First-principles data

Al5P3As2 [Imm2, orthorhombic] / DFT-PBE / unit cell volume 437.7 Å³ / number of formula units Z 2
NdIr2PtB2 [Cmmm, orthorhombic] / r2SCAN+rVV10 / unit cell volume (Z = 2) 166.2 Å³
Ti4PbSiC2 [P-6m2, hexagonal] / DFT-PBEsol / unit cell volume 111.0 Å³ / number of formula units Z 1
Ca3CdSe3S [Pm-3m, cubic] / DFT-r2SCAN / unit cell volume 197.3 Å³ / number of atoms in the cell 8
KAgS [Cmcm] / r2SCAN+rVV10 / unit cell volume 308.6 Å³ / number of atoms in the cell 12 / volume per atom 25.72 Å³
Rb4Ag2PAs [Amm2, orthorhombic] / MACE-MPA-0 (machine-learned potential) / unit cell volume 527.9 Å³ / number of atoms in the cell 16
Ti3MoNi [Cmcm, orthorhombic] / DFT-r2SCAN / unit cell volume 297.4 Å³ / number of formula units Z 4
HfInSe [P4/nmm, tetragonal] / DFT-HSE06 / unit cell volume (6 atoms) 127.7 Å³ / volume per atom 21.29 Å³
Ca3CrNiO6 [C2/c, monoclinic] / PBE+U / unit cell volume (44 atoms) 513.5 Å³
Cs2Zr11Al3Sb2 [I4/mmm] / DFT-r2SCAN / unit cell volume 936.7 Å³ / number of atoms in the cell 36
InScN2 [P3m1, trigonal] / DFT-PBEsol / unit cell volume 58.79 Å³ / number of atoms in the cell 4
BaPtZnIn [R3m, rhombohedral] / r2SCAN+SOC / unit cell volume (hexagonal axes, 12 atoms) 319.0 Å³ / volume per atom 26.59 Å³
KMgBi [P4/nmm, tetragonal] / DFT-PBEsol / unit cell volume (6 atoms) 198.1 Å³ / volume per atom 33.01 Å³
MnNiB2P2 [Pm, monoclinic] / PET-OMat-S (machine-learned potential) / unit cell volume 64.16 Å³ / number of formula units Z 1
K3CoBr5 [Pnma, orthorhombic] / r2SCAN+U+rVV10 / unit cell volume (36 atoms) 1140 Å³
CeTi2Ge2Sb [P4mm, tetragonal] / DFT-PBE / unit cell volume 130.1 Å³ / number of atoms in the cell 6
Y3SbO6 [R-3, rhombohedral] / vdW-DF2 / unit cell volume (hexagonal axes, Z = 6) 970.9 Å³
pyrite-type platinum diarsenide / rev-vdW-DF2 / unit cell volume (Z = 4) 223.5 Å³ / volume per atom 18.63 Å³
SrLa2Te2F4 [I4/mmm, tetragonal] / DFT-r2SCAN / unit cell volume (18 atoms) 382.7 Å³
neodymium(III) telluride [Pnma, orthorhombic] / revTPSS / unit cell volume 642.8 Å³ / number of formula units Z 4 / volume per atom 32.14 Å³
InGaAsSb [Pmm2, orthorhombic] / DFT-PBEsol / unit cell volume (4 atoms) 113.6 Å³
TiCu [P-6m2, hexagonal] / DFT-PBE / unit cell volume 28.85 Å³ / number of formula units Z 1
Hf6CuAg5 [Cmm2] / DFT-r2SCAN / unit cell volume 453.7 Å³ / number of formula units Z 2
SnPb2GeSi8 [Cm, monoclinic] / DFT-PBE / unit cell volume 607.9 Å³ / number of formula units Z 2